formula; symmetry; system; method; remark; result
BaS3Sr2; No. 164; p-type carriers; HSE06 with spin–orbit coupling; -; largest ratio of power factor to scattering time at 300 K with a thermopower of at least 100 μV/K in magnitude 10 ×10¹⁰ W/(m K² s)
KNaO3Ti; No. 15; p-type carriers; r2SCAN with spin–orbit coupling; -; "(PF/τ)_max (300 K) 9.1 ×10¹⁰ W/(m K² s); (PF/τ)_max (600 K) 22 ×10¹⁰ W/(m K² s); (PF/τ)_max (900 K) 31 ×10¹⁰ W/(m K² s)"
Bi2SSr4; No. 64; p-type carriers; HSE06 with spin–orbit coupling; -; largest ratio of power factor to scattering time at 300 K with a thermopower of at least 100 μV/K in magnitude 2.2 ×10¹⁰ W/(m K² s)
Cl4KTl; No. 88; p-type carriers; HSE06 with spin–orbit coupling; The holes are so heavy that they may hop rather than move in bands, which the calculation assumes; "(PF/τ)_max (300 K) 9.9 ×10¹⁰ W/(m K² s); (PF/τ)_max (600 K) 14 ×10¹⁰ W/(m K² s); (PF/τ)_max (900 K) 15 ×10¹⁰ W/(m K² s)"
vacancy-ordered double perovskite I6PtRb2; -; p-type carriers; r2SCAN with spin–orbit coupling; The undoped crystal's own electrons and holes change the coefficient by 10 μV/K or more up to 10¹⁹ per cm³ at 600 K and up to 10²⁰ at 900 K, and the second set's often at heavier doping and lower temperature too. Those values, of which some even have their sign reversed, hang on the gap, and on giving electrons and holes the same relaxation time. r2SCAN usually makes a gap too narrow. HSE06 gives these bands a gap of 0.91 eV; largest ratio of power factor to scattering time at 300 K with a thermopower of at least 100 μV/K in magnitude 11 ×10¹⁰ W/(m K² s)
BiSbTe3; No. 160; n-type conduction; r2SCAN with spin–orbit coupling; The undoped crystal's own electrons and holes change the coefficient by 10 μV/K or more up to 10¹⁹ per cm³ at 300 K, up to 10¹⁹ at 600 K and up to 10²⁰ at 900 K, and the second set's often at heavier doping and lower temperature too. Those values, of which some even have their sign reversed, hang on the gap, and on giving electrons and holes the same relaxation time. r2SCAN usually makes a gap too narrow. HSE06 gives these bands a gap of 0.06 eV; largest ratio of power factor to scattering time at 600 K with a thermopower of at least 100 μV/K in magnitude 10 ×10¹⁰ W/(m K² s)
Ca3Al2O6; I4/mmm; holes; r2SCAN with spin–orbit coupling; -; "(PF/τ)_max (300 K) 6.2 ×10¹⁰ W/(m K² s); (PF/τ)_max (600 K) 14 ×10¹⁰ W/(m K² s); (PF/τ)_max (900 K) 26 ×10¹⁰ W/(m K² s)"
SrCaSn2O6; Pmn21; electrons; HSE06 with spin–orbit coupling; -; "(PF/τ)_max (300 K) 2.5 ×10¹⁰ W/(m K² s); (PF/τ)_max (600 K) 7.1 ×10¹⁰ W/(m K² s); (PF/τ)_max (900 K) 13 ×10¹⁰ W/(m K² s)"